Simulation summary

As2I2In2Zn (Pmn2_1, orthorhombic) was studied in r²SCAN+rVV10, where its enthalpy of formation equals -0.43 eV/atom.

B12BaGd (P4/mmm, tetragonal) was studied in DFT (r2SCAN), where its enthalpy of formation equals -0.50 eV/atom.

AlAuCaMg (C2/m, monoclinic) was studied in DFT (r2SCAN), where its enthalpy of formation equals -0.57 eV/atom.

Ni2Pt3 (P-1, triclinic) was studied in DFT (r2SCAN), where its enthalpy of formation equals -0.07 eV/atom.

Within r²SCAN+rVV10, CsMgI3 (cesium magnesium triiodide) (P6_3/mmc, hexagonal) is found to have an enthalpy of formation of -1.48 eV/atom.

CaNa4Pd15 (P4/mmm, tetragonal) was studied in BEEF-vdW, where its enthalpy of formation equals -0.15 eV/atom.

Ba6S5Te (C2/m, monoclinic) was studied in PET-MAD-S 1.6 (machine-learned potential), where its enthalpy of formation equals -2.41 eV/atom.

Within MACE-MPA-0 (machine-learned potential), InRhZr4 (P4/mmm, tetragonal) is found to have an enthalpy of formation of -0.40 eV/atom.

Within r²SCAN+rVV10, Y2HTe (P63mc) is found to have an enthalpy of formation of -1.09 eV/atom.

Se4SrY2 (P2/m, monoclinic) was studied in PET-OMAD-S (machine-learned potential), where its enthalpy of formation equals -1.96 eV/atom.

Within DFT (r2SCAN), Ca2F6Zn (P2_1/c, monoclinic) is found to have an enthalpy of formation of -3.62 eV/atom.

Within hybrid DFT (HSE06), ordered TaAs0.5P0.5 (Pmc2_1, orthorhombic) is found to have an enthalpy of formation of -0.78 eV/atom.